First-principles data

Crystal & Space group & System & Theory & Remark & Theoretical electronic band gap [eV] & experimental value \\
\hline
Y6O8(O2) & C2/m & - & DFT-r2SCAN & - & 4.4 & - \\
NiAs-type MgTe & P63/mmc & - & HSEsol & - & 1.5 & MgTe (phase not stated): band gap = 3.5 eV (approximate) \\
B4O12Sc3Y & P-1 & - & DFT-HSE06 & - & 6.3 & - \\
I8Mg3Mn & R-3m & - & r2SCAN+U+rVV10 & - & 3.3 & - \\
Al3LaO12Sr3Ta & Cmmm & - & DFT-HSE06 & - & 0.0 & - \\
(10-10)-oriented AgAu2RhSc4 surface & R-3m & 6.8 Å film & DFT-HSE06 & - & 0.0 & - \\
low-pressure magnesium boron nitride & - & - & DFT-PBEsol & - & 1.3 & - \\
Cl2CuK & I-42d & -0.75% biaxial strain in the (001) plane & DFT-HSE06 & - & 3.1 & - \\
Cl4Lu3O4Yb & Pm & - & B3LYP & 4f levels left out & 6.4 & - \\
Ac2Cs3NpS6 & C2/m & - & r2SCAN+rVV10 & - & 1.2 & - \\
C12H17N3O2 & P-1 & - & DFT-HSE06 & - & 3.7 & - \\
A-site-ordered perovskite Cu3Fe4O12Pr & - & - & r2SCAN+U & 4f levels left out & 1.0 & - \\
Ag4Br8CdHg & Amm2 & - & DFT-HSE06 & - & 2.4 & - \\
CoCuSe4 & P21/c & - & DFT-HSE06 & - & 0.0 & - \\
Hg2SeTe & R3m & on the lattice of Cd2SeTe & SG4 & - & 0.0 & - \\
Mg3Nb2O8 & C2/m & - & DFT-HSE06 & - & 5.9 & - \\
zirconium monochloride & R-3m & no spin & DFT-r2SCAN & - & 0.0 & - \\
CuLa2O6Sn & P21/m & - & r2SCAN+U & - & 1.8 & - \\
Cs2F7Mg2Tl & I4/mmm & - & DFT-HSE06 & - & 6.0 & - \\
cobalt(III) bromide & C2/m & - & rev-vdW-DF2 & doubtful: two programs disagree under rev-vdW-DF2 & 0.7 & - \\
MgIn2SiN4 & I-42m & - & DFT-PBEsol & - & 1.3 & - \\
Mg2O9Ta2V2 & P-3c1 & - & DFT-HSE06 & - & 2.6 & - \\
cesium borohydride & P42/nmc & - & DFT-HSE06 & - & 6.9 & - \\
CoPt5Rh2 & Fmmm & - & DFT-r2SCAN & - & 0.0 & - \\
SrW2O7 & P-1 & - & DFT-r2SCAN & - & 4.2 & - \\
Al3Mg4 & P63/m & - & DFT-r2SCAN & - & 0.0 & - \\
Al2GaP3 & P3m1 & -3.6% biaxial strain in the (0001) plane & DFT-HSE06 & - & 1.8 & - \\
ClCo2ISe2 & Pmm2 & - & DFT-HSE06 & - & 0.5 & - \\
AgAl4Co2Ir & C2/m & R-3m order & HISS & - & 0.0 & - \\
Cr4InGeC2 & P-6m2 & - & DFT-r2SCAN & - & 0.0 & - \\
Mo2SiGe & Cmmm & - & LDA (VWN) & - & 0.0 & - \\
titanium trichloride & C2/m & - & DFT-HSE06 & - & 2.6 & - \\